Computed values

Q: What does LDA give for LiHfNO (P-6m2)?
A: The conventional cell volume (4 atoms) is 46.11 Å³.

Q: What does PET-OMAD-S (machine-learned potential) give for potassium tribromide (R$\bar{3}$m, #166)?
A: The conventional cell volume (hexagonal axes) is 547.2 Å³, the number of atoms in the cell is 12 and the volume per atom is 45.60 Å³.

Task: estimate the PBE result for NiSi$_{3}$P$_{4}$ (I$\bar{4}$2m, #121).
Answer: conventional cell volume 283.2 Å³, number of formula units Z 2 and volume per atom 17.70 Å³

Q: What does PBEsol give for CsCl-type AgLi?
A: The conventional cell volume is 30.26 Å³, the number of atoms in the cell is 2 and the volume per atom is 15.13 Å³.

Q: What does r2SCAN give for barium carbide (I$\bar{4}$m2, #119)?
A: The conventional cell volume (Z = 2) is 161.6 Å³.

Q: What does PBEsol give for the Zr-Mn-Cu compound ZrMnCu$_{4}$ (F$\bar{4}$3m, #216)?
A: The conventional cell volume is 321.7 Å³, the number of formula units Z is 4 and the volume per atom is 13.41 Å³.

Task: estimate the PBE result for rock salt niobium carbide.
Answer: conventional cell volume (Z = 4) 90.07 Å³

Task: estimate the r2SCAN result for the Hf-Cu-Co compound Hf$_{2}$CuCo$_{3}$ (P6$_{3}$/mmc, #194).
Answer: conventional cell volume (12 atoms) 166.9 Å³